DFT results

Ca₆Sn₂Ge (space group P6̄2m), at 600 K by r²SCAN -> 3rd-order/2nd-order force ratio in percent for thermal displacements with classical statistics 26, percentage contribution of four-phonon processes to the scattering of heat-carrying phonons 14, off-diagonal contribution to lattice thermal conductivity in percent 24
body-centered orthorhombic BeH₂, at 300 K by r²SCAN -> 3rd-order/2nd-order force ratio in percent for thermal displacements with classical statistics 22, percentage contribution of four-phonon processes to the scattering of heat-carrying phonons 33, off-diagonal contribution to lattice thermal conductivity in percent 4
K₃Zn₂F₇ (space group I4/mmm), at 300 K by r²SCAN -> 3rd-order/2nd-order force ratio in percent for thermal displacements with classical statistics 25, percentage contribution of four-phonon processes to the scattering of heat-carrying phonons 21, off-diagonal contribution to lattice thermal conductivity in percent 23
KNdTe₂ (space group R3̄m), at 300 K by r2SCAN+rVV10 -> 3rd-order/2nd-order force ratio in percent for thermal displacements with classical statistics 23, percentage contribution of four-phonon processes to the scattering of heat-carrying phonons 12, off-diagonal contribution to lattice thermal conductivity in percent 3
Co₂MnSe₄ (space group C2/m), at 300 K by r²SCAN -> 3rd-order/2nd-order force ratio in percent for thermal displacements with classical statistics 19, percentage contribution of four-phonon processes to the scattering of heat-carrying phonons 6, off-diagonal contribution to lattice thermal conductivity in percent 4
zabuyelite (Li₂CO₃), at 300 K by r²SCAN -> 3rd-order/2nd-order force ratio in percent for thermal displacements with classical statistics 14
InB₄O₇ (space group Pmn2₁), at 600 K by r²SCAN -> 3rd-order/2nd-order force ratio in percent for thermal displacements with classical statistics 14, percentage contribution of four-phonon processes to the scattering of heat-carrying phonons 12, off-diagonal contribution to lattice thermal conductivity in percent 23
BaMg₂(PO₄)₂ (space group R3̄), at 600 K by r²SCAN -> 3rd-order/2nd-order force ratio in percent for thermal displacements with classical statistics 19, percentage contribution of four-phonon processes to the scattering of heat-carrying phonons 16, off-diagonal contribution to lattice thermal conductivity in percent 20